Calculated properties

When PtCo4 (I4/m) is calculated with r2SCAN+DMFT at 600 K with a fixed double counting, paramagnetic, the paramagnet's gap by DMFT is 0.0 eV, the instantaneous local moment by DMFT is 1.589 μB and the lasting local moment by DMFT is 0.68 μB.